Cu(Fe) solid solution / r2SCAN / stacking-fault formation energy per unit area in the pure metal 51.1 mJ/m² / lattice volume expansion per solute atom 1.30 Å^3